Calculated properties

| Formula | Symmetry | Functional | Remark | Result |
|---|---|---|---|---|
| KSiO2H | Cmcm | PBEsol | doubtful | conventional cell volume 494.5 Å³; number of atoms in the cell 20 |
| rhombohedral F₆Li₈S | R3̄ | PBEsol | - | unit cell volume (hexagonal axes, Z = 3) 474.5 Å³ |
| CsZn4Al5Te12 | P1 | r2SCAN+rVV10 | - | unit-cell volume 692.1 Å³; number of atoms in the cell 22 |
| trigonal BaCu₂Ge₂La | P3̄m1 | PBEsol | - | volume of the conventional unit cell 139.0 Å³; number of formula units Z 1; volume per atom 23.17 Å³ |
| rhombohedral P₂ScZr | R3̄m | r2SCAN+SOC | - | unit cell volume (hexagonal axes) 222.9 Å³; number of atoms in the cell 12; volume per atom 18.58 Å³ |
| tetragonal BiGd₄S₄Sb | P4/mmm | HISS | - | unit cell volume 288.8 Å³; number of atoms in the cell 10 |
| hexagonal CoGaNd₃S₇ | P6₃ | PBE | - | volume of the unit cell (24 atoms) 522.0 Å³; volume per atom 21.75 Å³ |
| monoclinic CuNiZn | C2/m | r2SCAN | - | cell volume V (12 atoms) 139.0 Å³ |